Computed values

According to BEEF-vdW, CdHg5 (P-62m) has a conventional cell volume (Z = 1) of 211.6 Å³.
At the PBE+D3(BJ) level, NbWSe4 (Pmmn) shows a unit cell volume of 245.3 Å³, a number of formula units Z of 2 and a volume per atom of 20.45 Å³.
According to DFT-r2SCAN, MgPd4Pt4 (I4/mmm) has a conventional cell volume of 271.6 Å³ and a number of formula units Z of 2.
According to PET-OMat-S (machine-learned potential), Sr2CoAl2O6 (C2/m) has a unit cell volume of 303.7 Å³ and a number of atoms in the cell of 22.
At the DFT-PBEsol level, CuF (P63mc) shows a conventional cell volume (Z = 2) of 44.74 Å³.
According to r2SCAN+rVV10, ZrCu2Zn (Fm-3m) has a volume of the conventional unit cell of 231.0 Å³ and a number of atoms in the cell of 16.
At the DFT-r2SCAN level, BiGaCl6 (R-3) shows a unit cell volume (hexagonal axes) of 600.3 Å³, a number of formula units Z of 3 and a volume per atom of 25.01 Å³.
At the r2SCAN+D4 level, TeSO4 (Ima2) shows a unit cell volume of 351.6 Å³, a number of formula units Z of 4 and a volume per atom of 14.65 Å³.
At the SevenNet-l3i5 (machine-learned potential) level, Rb2NaLiS2 (P-4m2) shows a unit cell volume (6 atoms) of 159.1 Å³.
At the HISS level, Pt3Ag (P-6m2) shows a volume of the conventional unit cell of 62.02 Å³ and a number of atoms in the cell of 4.
At the MACE-MPA-0 (machine-learned potential) level, Ca3BAsO3 (P63/mmc) shows a unit cell volume (Z = 2) of 269.5 Å³.
At the vdW-DF3-opt2 level, olivine magnesium orthosilicate shows a unit cell volume of 292.6 Å³, a number of formula units Z of 4 and a volume per atom of 10.45 Å³.
According to r2SCAN+D3(BJ)-ATM, MgAl2Se4 (I-42m) has a unit-cell volume (14 atoms) of 348.0 Å³.
At the r2SCAN+rVV10 level, PbTaS2 (P63/mmc) shows a unit cell volume (Z = 2) of 172.8 Å³ and a volume per atom of 21.60 Å³.
According to SevenNet-l3i5 (machine-learned potential), cubic Ba2BiTaO6 (Fm-3m) has a unit cell volume (Z = 4) of 656.1 Å³ and a volume per atom of 16.40 Å³.
At the DFT-r2SCAN level, Y2Ni3IrGa4 (P-4m2) shows a unit cell volume (10 atoms) of 163.7 Å³.